{"formula": "monoclinic sodium tetrafluoroberyllate", "sg": "P21/c, #14", "xc": "r²SCAN", "Vzz at the Be nucleus [×10²¹ V/m²]": 0.075, "electric field gradient asymmetry η at the beryllium nucleus": 0.89, "magnitude of the Be quadrupole coupling constant [MHz]": 0.096, "highest nuclear quadrupole resonance frequency of beryllium [MHz]": 0.054}
{"formula": "orthorhombic Ti3Rh2Cu", "sg": "Cmmm, #65", "xc": "r²SCAN", "mean Bader atomic volume of titanium [Å^3]": 10.0, "mean Bader atomic volume of rhodium [Å^3]": 20.7, "mean Bader atomic volume of copper [Å^3]": 16.2}
{"formula": "tetragonal Pd4Au4In", "sg": "I4/mmm, #139", "xc": "r²SCAN", "dNN(Pd–Au) [Å]": 2.78, "dNN(Pd–In) [Å]": 2.80}
{"formula": "rhombohedral PbBi2CdO6", "sg": "R3, #146", "xc": "r²SCAN", "ω_max [1/cm]": 550, "average phonon frequency ⟨ω⟩ [1/cm]": 255, "Debye temperature θD from the average phonon frequency [K]": 490, "widest gap in the phonon density of states [1/cm]": 13, "ZPVE [meV atom⁻¹]": 47.5, "specific heat cv at 298 K [J g⁻¹ K⁻¹]": 0.256}
{"formula": "monoclinic SiPN3", "sg": "P21, #4", "xc": "r²SCAN", "electronic dielectric constant": 3.94, "ionic part of the relative permittivity": 3.69, "index of refraction": 1.98, "birefringence Δn": 0.119, "normal-incidence reflectivity from ε∞": 0.109, "electronic polarizability αe [Å³ per formula unit]": 6.62}
{"formula": "orthorhombic Sc2AlSn2", "sg": "Immm, #71", "xc": "r²SCAN", "N(EF) including spin-orbit coupling [per eV per atom]": 0.49}
{"formula": "tetragonal PrIrP", "sg": "I41md, #109", "xc": "r²SCAN", "Vzz at the P nucleus [×10²¹ V/m²]": -0.59}
{"formula": "tetragonal LaPtGa6", "sg": "P4/mmm, #123", "xc": "PBEsol+SOC", "ρa(300 K) [μΩ·cm]": 21, "resistivity parallel to c at 300 K [μΩ·cm]": 42}